| formula | space group | functional | remark | result |
|---|---|---|---|---|
| Zr8Fe3Ni | P422 | r2SCAN | - | cell volume V 223.5 Å³; number of formula units Z 1 |
| GeSe2 | No. 152 | WC | - | volume of the conventional unit cell (9 atoms) 244.9 Å³ |
| cubic CaF2 | - | PBE | - | volume of the conventional unit cell 169.7 Å³; number of formula units Z 4; volume per atom 14.14 Å³ |
| ordered GeS0.4Se0.6 | No. 139 | HSE06 | - | unit cell volume 432.0 Å³; number of atoms in the cell 20 |
| NbVAu10 | No. 12 | HISS | not the ground state; doubtful | unit-cell volume (Z = 2) 422.8 Å³; volume per atom 17.62 Å³ |
| A15 Mo3Ga | No. 223 | B3LYP | - | cell volume V (Z = 2) 123.2 Å³ |
| Rb2NiH4 | I4/mmm | r2SCAN | - | unit cell volume (Z = 2) 277.5 Å³; volume per atom 19.82 Å³ |
| CsTlTaCl6 | No. 156 | PBEsol | - | unit-cell volume (Z = 1) 253.3 Å³ |